Computed values

| Formula | Symmetry | Case | Method | Remark | Result |
|---|---|---|---|---|---|
| cubic LaPd3(111)/trigonal SrMg2As2(0001) interface | - | - | r2SCAN+rVV10 | this method failed a lab check: work of separation | ideal work of separation (W_sep) 1.38 J/m² |
| LaAl2CmO6 | Imm2 | - | HSE | - | calculated minimum vertical gap between the valence and conduction bands 4.85 eV; bandgap calculated with spin–orbit coupling (SOC) 4.49 eV |
| SrAg0.25Cu0.75As | P63/mmc | random alloy | r²SCAN | - | E_f -0.93 eV per atom |
| Ge1 S4 Sc2 | C2/m | - | RPA@r2SCAN | - | E_f -1.61 eV per atom |
| K3 La2 Pu1 S6 | C2/m | - | r2SCAN+rVV10 | - | E_VBM − E_VBM(opposite spin) 1.51 eV; absolute difference between majority- and minority-spin CBM energies 0.55 eV |
| Cs1 O8 Pd1 Tc2 | C2/m | - | r²SCAN | - | E_VBM − E_VBM(opposite spin) 0.43 eV; absolute difference between majority- and minority-spin CBM energies 0.59 eV |
| F5 In1 Mg1 | C2/c | - | r²SCAN | - | modulus of rigidity 42 GPa; E 109 GPa |
| B6 Fe2 Pa1 | Immm | - | r²SCAN | - | N(EF) including spin-orbit coupling 0.33 per eV per atom |
| F6 Pu1 Rb1 Zn1 | Imma | - | r²SCAN | - | closest Zn–F contact distance 2.01 Å; closest Pu–F contact distance 2.31 Å; closest Rb–F contact distance 2.97 Å |
| Cd1 Mg2 O3 | P3m1 | - | GGA-PBEsol | doubtful | total (electronic + ionic) dielectric constant 7.7 |
| O1 Te1 Tl4 | P2_1/m | - | HSE | - | calculated VBM–CBM gap 0.18 eV |
| Ca1 Ga4 O10 Pb3 | P1 | - | GGA-PBEsol | - | lowest zone-center optical phonon frequency (negative if imaginary) 46.12 cm-1 |
| Mg1 Se4 V2 | C2/m | - | HSE06+D3 | - | calculated VBM–CBM gap 1.50 eV |
| PbGaNpCl6 | P-31c | - | r2SCAN+U | - | EFG Vzz (Cl) -5.45 ×10²¹ V/m²; Cl quadrupolar asymmetry parameter ηQ 0.47; Cl NQCC (absolute value) 10.8 MHz; Cl NQR frequency ν_NQR (highest line) 5.58 MHz |
| Mg6 Sr1 Zn6 | Immm | - | r²SCAN | - | resistivity temperature coefficient α at 300 K 0.36 % per K; ρ(77 K) 2.3 μΩ cm; 8 nm wire resistivity at 300 K along the best of three axes 19 μΩ cm; current-weighted average electron MFP ⟨ℓ⟩ at 300 K 11 nm; Drude relaxation time at 300 K 13 fs; electronic thermal conductivity LσT at 300 K (Wiedemann–Franz) 55 W/(m K) |
| Ba1 Sb2 | P2_1/m | - | r2SCAN + spin-orbit coupling | The undoped crystal's own electrons and holes change the coefficient by 10 μV/K or more up to 10²⁰ per cm³ at 300 K, up to 10²⁰ at 600 K and up to 10²⁰ at 900 K, and the second set's often at heavier doping and lower temperature too. Those values, of which some even have their sign reversed, hang on the overlap, and on giving electrons and holes the same relaxation time. r2SCAN can close a real gap. HSE06 gives these bands no gap | Seebeck coefficient along the maximum-conductivity direction at zero doping and T = 300 K -62 μV K⁻¹; Seebeck coefficient along the maximum-conductivity direction at zero doping and T = 600 K -67 μV K⁻¹; Seebeck coefficient along the maximum-conductivity direction at zero doping and T = 900 K -63 μV K⁻¹; thermoelectric power of the undoped crystal along its second-best conducting axis at 300 K 61 μV K⁻¹; thermoelectric power of the undoped crystal along its second-best conducting axis at 600 K 68 μV K⁻¹; thermoelectric power of the undoped crystal along its second-best conducting axis at 900 K 49 μV K⁻¹ |
| As2 Nb1 | C2/m | (100) in-plane biaxial strain of -1% | SOGGA | - | strain energy Es 3.252 meV per atom; ⟨σ∥⟩ (tension positive) -2.701 GPa |
| As1 S3 Sb1 | Pnma | - | r2SCAN+rVV10 | - | E_f -0.21 eV per atom |
| P42/nmc ZrO2(100) on Pnnm PtO2(010) | - | - | r2SCAN+rVV10 with HSE06 band edges | - | valence-band edge of ZrO2 above that of PtO2 -1.54 eV; conduction-band edge of ZrO2 above that of PtO2 2.04 eV |
| Mo1 Sb2 Y6 | P-62m | - | r2SCAN+rVV10 | - | Sb 5p orbital occupancy per atom 3.9; occupied Sb 5p band centre relative to EF -3.07 eV |
| SnSi7 | Cm | -0.8% biaxial strain in the (001) plane | GGA-PBEsol | - | lowest zone-center optical phonon frequency (negative if imaginary) 60.76 cm-1 |
| Pd1 Sr2 | C2/m | - | r2SCAN+rVV10 | - | unscreened free-electron (Drude) plasma energy 2.61 eV; minimum unscreened plasma energy over polarizations 2.36 eV; lowest plasmon energy ħω_pl 6.11 eV; negative of the ratio of the real to the imaginary part of the permittivity at 633 nm 0.62; αs (opaque sample) 43 %; visible transmittance T_vis at a film thickness of 10 nm 49 % |
| Al3 H12 Li1 Mg1 | P2_1/c | - | r²SCAN | - | C11 24.1 GPa; C12 9.2 GPa; C13 1.9 GPa; C22 33.1 GPa; C23 7.6 GPa; C33 18.4 GPa |
| TaC10N2H10Cl4 | C2/m | - | r2SCAN+rVV10 | - | valence-band separation Ev1 − Ev2 within the VBM spin channel 2.08 eV |